First-principles data

BiPb$_2$I [I4$_1$/amd], NM calculation
functional: r²SCAN+rVV10
volume: 37.0 Å³/atom

DyRh3B2 [P6/mmm]
functional: DFT-PBE
volume: 13.2 Å³/atom

Al$_4$Pt$_4$Mg [R$\bar{3}$m]
functional: DFT-PBE
volume: 15.9 Å³/atom

LiInSi [F-43m]
functional: LAK
volume: 20.9 Å³/atom

VHfSi$_4$ [Amm2], at a pressure of 5 GPa
functional: SevenNet-0 (machine-learned potential)
volume: 14.3 Å³/atom

zinc-blende BeS [F-43m], at 12 GPa
functional: DFT-PBEsol
volume: 12.9 Å³/atom

MoWTa [P3m1]
functional: DFT-r2SCAN
volume: 16.4 Å³/atom

KFeP [P4/nmm]
functional: DFT-r2SCAN
volume: 26.9 Å³/atom

CdHf$_2$ [I4/mmm]
functional: DFT-r2SCAN
volume: 21.6 Å³/atom

Co3O5(OH) [Pmn21]
functional: DFT-r2SCAN
volume: 7.8 Å³/atom

LiCo3CrS5 [R-3m]
functional: DFT-r2SCAN
volume: 17.1 Å³/atom

rock-salt CaSe [Fm$\bar{3}$m], -1% (001) biaxial strain
functional: PBE+D3
volume: 25.5 Å³/atom